Computed values

crystal, space group, method, result
HfZr₃O₈ (hafnium zirconium oxide), "Immm, #71", DFT-PBE, conventional cell volume 623.3 Å³; number of formula units Z 4
thortveitite (Sc₂Si₂O₇), -, DFT-PBEsol, conventional cell volume 253.0 Å³; number of formula units Z 2
Sc₄AlN₅ (scandium aluminum nitride), "R3̄m, #166", DFT-PBE, conventional cell volume (hexagonal axes) 327.7 Å³; number of atoms in the cell 30; volume per atom 10.92 Å³
Ga₂BNP₂, "Cm, #8", PET-MAD-S 1.6 (machine-learned potential), conventional cell volume 168.6 Å³; number of atoms in the cell 12
Ni2MnF6, P-31m, r2SCAN+U, conventional cell volume (9 atoms) 104.9 Å³
In₂Ga₂P₃As, "Amm2, #38", DFT-r2SCAN, conventional cell volume 377.7 Å³; number of formula units Z 2; volume per atom 23.61 Å³
rutile MgF2, P42/mnm, revPBE, conventional cell volume (6 atoms) 72.21 Å³
Au3Sn2Te2, C2/m, r2SCAN+rVV10, conventional cell volume 353.5 Å³; number of atoms in the cell 14; volume per atom 25.25 Å³
IrNiCu₂ intermetallic, "P4mm, #99", PET-OMat-S (machine-learned potential), conventional cell volume 49.41 Å³; number of formula units Z 1
HfSiGe₂O₈, "Cmm2, #35", DFT-PBEsol, conventional cell volume (Z = 2) 235.1 Å³
AlClBr2, P1, rVV10, conventional cell volume 207.9 Å³; number of formula units Z 2; volume per atom 25.98 Å³
BC8 Ge, -, DFT-r2SCAN, conventional cell volume (16 atoms) 338.6 Å³; volume per atom 21.17 Å³